Simulation summary

VMn₅Si₂ (R3̄m, No. 166) | r2SCAN meta-GGA | energy above the hull (EAH): 27 meV/atom | atomization energy per atom: 4.08 eV atom⁻¹ | electronic DOS g(EF): 0.43 per eV per atom | γ_bare: 8.16 mJ/(mol K²) | D_calc: 7.09 g/cm3
MnPd₉Ga₂ (P4/mmm, No. 123) | r2SCAN meta-GGA | energy above the hull (EAH): 40 meV/atom | atomization energy per atom: 4.24 eV atom⁻¹ | electronic DOS g(EF): 0.74 per eV per atom | γ_bare: 20.8 mJ/(mol K²) | D_calc: 10.85 g/cm3
ZrPtCu (I4mm, No. 107) | r2SCAN meta-GGA | energy above the hull (EAH): 73 meV/atom | atomization energy per atom: 5.84 eV atom⁻¹ | electronic DOS g(EF): 0.38 per eV per atom | γ_bare: 2.67 mJ/(mol K²) | D_calc: 11.75 g/cm3 | formation energy with SOC: -0.732 eV atom⁻¹
Y₆PdP₂Se₃ (C2/m, No. 12) | r2SCAN meta-GGA | energy above the hull (EAH): 46 meV/atom | atomization energy per atom: 5.41 eV atom⁻¹ | electronic DOS g(EF): 0.48 per eV per atom | γ_bare: 13.6 mJ/(mol K²) | D_calc: 5.47 g/cm3
Y₂CoS (Cmcm, No. 63) | r2SCAN meta-GGA | energy above the hull (EAH): 0.0 meV/atom | atomization energy per atom: 5.18 eV atom⁻¹ | electronic DOS g(EF): 0.30 per eV per atom | γ_bare: 2.88 mJ/(mol K²) | D_calc: 5.22 g/cm3
Co3P2 (P-4m2) | r2SCAN meta-GGA | energy above the hull (EAH): 76 meV/atom | atomization energy per atom: 4.59 eV atom⁻¹ | electronic DOS g(EF): 0.66 per eV per atom | γ_bare: 7.80 mJ/(mol K²) | D_calc: 7.05 g/cm3
YAg2Sn2 (I4/mmm) | r2SCAN meta-GGA | energy above the hull (EAH): 92 meV/atom | atomization energy per atom: 3.58 eV atom⁻¹ | electronic DOS g(EF): 0.23 per eV per atom | γ_bare: 2.70 mJ/(mol K²) | D_calc: 7.71 g/cm3 | formation energy with SOC: -0.309 eV atom⁻¹
Pt₃AuSi₆ (R3̄m, No. 166) | r2SCAN meta-GGA | energy above the hull (EAH): 36 meV/atom | atomization energy per atom: 5.23 eV atom⁻¹ | electronic DOS g(EF): 0.16 per eV per atom | γ_bare: 3.9 mJ/(mol K²) | D_calc: 9.61 g/cm3 | formation energy with SOC: -0.382 eV atom⁻¹